DFT results

- MoGa2Si (P4/nmm): r²SCAN unit cell volume 1396 Å³, number of formula units Z 20, volume per atom 17.45 Å³
- monoclinic lead lanthanum selenide (PbLaSe3) (#14): r²SCAN+rVV10 unit cell volume (Z = 4) 597.0 Å³
- tetragonal intermetallic Au4Cu (#139): r²SCAN+D4 unit cell volume 161.5 Å³, number of atoms in the cell 10
- rhombohedral Ga2 S1 Se2 (#160): r²SCAN+D3(BJ) unit cell volume (hexagonal axes, 15 atoms) 309.9 Å³